First-principles data

1. Ga3S4 (#13): r²SCAN+rVV10 unit cell volume (Z = 4) 624.4 Å³, volume per atom 22.30 Å³
2. BiBrCl2 (#12): r²SCAN+D4 cell volume (Z = 4) 505.8 Å³
3. Ti3Nb (#194): r2SCAN meta-GGA cell volume V 140.3 Å³, number of atoms in the cell 8, volume per atom 17.54 Å³
4. KFeS2 (C2/c): r²SCAN+rVV10 unit-cell volume (16 atoms) 385.8 Å³
5. Tl4BaV2O8 (#166): r2SCAN meta-GGA conventional cell volume (hexagonal axes) 851.0 Å³, number of formula units Z 3
6. PbSnTe2 (#166): MS2 unit cell volume (hexagonal axes) 384.7 Å³, number of atoms in the cell 12
7. TaS4 (#15): r²SCAN+rVV10 cell volume V 892.8 Å³, number of formula units Z 8, volume per atom 22.32 Å³
8. ZnAlGaSe3Te (P1): r2SCAN meta-GGA unit cell volume (Z = 1) 181.5 Å³